First-principles data

ordered Ta5Mo0.5W0.5 (C2/m); LDA (remark: doubtful: it includes the strain energy of another functional's geometry); mixing enthalpy with respect to P2/m Ta5Mo and P2/m Ta5W -0.086 meV per atom